Simulation summary

[r²SCAN] cubic Al3CoNb2 (P4332, no. 212): cell volume V (24 atoms) = 353.3 Å³
[PBEsol] Cd3SnS4 (P4/mmm): unit cell volume = 165.2 Å³, number of atoms in the cell = 8, volume per atom = 20.65 Å³
[r²SCAN] tetragonal Bi5Sr8As (I-4, no. 82): unit-cell volume = 1016 Å³, number of formula units Z = 2
[PBE] orthorhombic Fe3TaHf2Sb3 (Imm2, no. 44): unit cell volume = 335.0 Å³, number of formula units Z = 2
[SG4] Sb2GeO5 (Cmc21): unit cell volume (Z = 4) = 446.1 Å³
[MACE-MPA-0 (machine-learned potential)] AuSn4 (I41/a): unit-cell volume (Z = 4) = 533.0 Å³
[r²SCAN] monoclinic Ca2SiSe5 (Cm, no. 8): unit cell volume = 426.6 Å³, number of formula units Z = 2
[AM05] tetragonal V2BiYO8 (I-4m2, no. 119): unit cell volume (24 atoms) = 331.8 Å³
[r²SCAN] tetragonal Sn8Cd3Be4ReP16 (I-4, no. 82): unit cell volume = 1424 Å³, number of formula units Z = 2, volume per atom = 22.25 Å³
[r²SCAN] tetragonal ZnMgS2 (I-42d, no. 122): unit cell volume = 336.6 Å³, number of formula units Z = 4, volume per atom = 21.04 Å³
[PET-OMAD-S (machine-learned potential)] tetragonal Sn2Cs2Cl3Br3 (P-4m2, no. 115): cell volume V = 358.4 Å³, number of formula units Z = 1
[r²SCAN] hexagonal SnZrHf (P-62m, no. 189): volume of the conventional unit cell = 203.1 Å³, number of atoms in the cell = 9